| Formula | Space group | System | Theory | Result |
|---|---|---|---|---|
| Pb$_{5}$SeS$_{4}$ | #139 | - | r2SCAN+rVV10 | distance between the nearest lead and sulfur atoms 2.95 angstrom; distance between the nearest lead and selenium atoms 2.99 angstrom |
| manganese thiophosphate | #162 | calculated at 300 K | r2SCAN+rVV10 | median velocity of phonons carrying heat along the best-conducting direction 2.9 km s⁻¹; median lifetime of heat-carrying phonons along the direction of highest thermal conductivity 12 ps |
| cubic double perovskite Sr$_{2}$GaSbO$_{6}$ | - | - | r²SCAN | valence-band separation E$_{v1}$ − E$_{v2}$ 0.00 eV |
| LiHg$_{2}$IO$_{6}$ | #148 | - | r²SCAN | calculated band gap E$_{g}$ 1.15 eV |